Simulation summary

tetragonal K₅CuPoO₂ in P4/mmm, No. 123; r²SCAN+rVV10; avg. on-site spring constant k of K 35 N/m; avg. on-site spring constant k of Cu 218 N/m; avg. on-site spring constant k of Po 45 N/m; avg. on-site spring constant k of O 138 N/m
cubic Cd₃ZnO₄ in P4̄3m, No. 215; r²SCAN; avg. on-site spring constant k of Cd 147 N/m; avg. on-site spring constant k of Zn 156 N/m; avg. on-site spring constant k of O 164 N/m
fluoro-tremolite Ca₂Mg₅Si₈O₂₂F₂; r²SCAN; avg. on-site spring constant k of Ca 133 N/m; avg. on-site spring constant k of Mg 188 N/m; avg. on-site spring constant k of Si 758 N/m; avg. on-site spring constant k of O 349 N/m; avg. on-site spring constant k of F 109 N/m
gamma''-NbNi3 in I4/mmm; r²SCAN; avg. on-site spring constant k of Nb 198 N/m; avg. on-site spring constant k of Ni 137 N/m
Sr2MnHfS5 in Cmc21; r²SCAN; avg. on-site spring constant k of Sr 75 N/m; avg. on-site spring constant k of Mn 121 N/m; avg. on-site spring constant k of Hf 155 N/m; avg. on-site spring constant k of S 111 N/m
rhombohedral BiNi₂InO₆ in R3, No. 146; r²SCAN+U; avg. on-site spring constant k of Bi 424 N/m; avg. on-site spring constant k of Ni 199 N/m; avg. on-site spring constant k of In 247 N/m; avg. on-site spring constant k of O 187 N/m
cubic Sr₂CoNbO₆ in Fm3̄m, No. 225; r²SCAN+U; avg. on-site spring constant k of Sr 103 N/m; avg. on-site spring constant k of Co 444 N/m; avg. on-site spring constant k of Nb 505 N/m; avg. on-site spring constant k of O 215 N/m
tetragonal SnGe₂Si in I4̄2d, No. 122; r²SCAN; avg. on-site spring constant k of Sn 163 N/m; avg. on-site spring constant k of Ge 175 N/m; avg. on-site spring constant k of Si 191 N/m
MoO(P2O7) in C2/m; r²SCAN+rVV10; avg. on-site spring constant k of Mo 765 N/m; avg. on-site spring constant k of P 970 N/m; avg. on-site spring constant k of O 374 N/m
alpha-aluminum orthoarsenate; r²SCAN; avg. on-site spring constant k of Al 446 N/m; avg. on-site spring constant k of As 863 N/m; avg. on-site spring constant k of O 333 N/m
monoclinic SrAl₂GeO₆ in C2/c, No. 15; r²SCAN; avg. on-site spring constant k of Sr 105 N/m; avg. on-site spring constant k of Al 455 N/m; avg. on-site spring constant k of Ge 633 N/m; avg. on-site spring constant k of O 286 N/m
rock-salt calcium monoselenide in Fm3̄m, No. 225; r²SCAN+rVV10; avg. on-site spring constant k of Ca 81 N/m; avg. on-site spring constant k of Se 87 N/m